Calculated properties

* beta-Ga2O3 (C2/m), interstitial Cu: a hydrogen-like model (on r2SCAN's band mass) (remark: a hydrogen-like estimate) defect's donor level by DD-RSH-CAM, below the conduction-band bottom 0.03 eV